Calculated properties

According to r²SCAN+rVV10, TlH2I in Pmmn has an electron mass (along b) of 0.27 m_e, an electron mass (along a) of 0.35 m_e and an electron mass (along c) of 3.5 m_e. At the PBEsol+DMFT at 600 K with a fixed double counting, paramagnetic level, Fe9Sn in P4/mmm (double counting: fixed, bands: pbesol, kelvin: 600) shows a paramagnet's gap by DMFT of 0.0 eV, a paramagnet's largest lasting local moment along one axis by DMFT of 2.13 μB and a largest instantaneous local moment along one axis by DMFT of 2.52 μB. At the r2SCAN meta-GGA level, SiO2/4H-SiC(0001) interface with Ga on the Si site (0.58×10¹⁴ atoms/cm²) (remark: includes band bending; an idealized interface; this method failed its lab check) shows a potential step from the dopant (rise of SiO2's bands against SiC's) of 0.03 eV. According to r2SCAN meta-GGA, GaVNi2 in I4/mmm, #139 has a reflectance (450 nm) of 57 %, a reflectance (550 nm) of 52 %, a reflectance (633 nm) of 49 % and a reflectance (650 nm) of 49 %.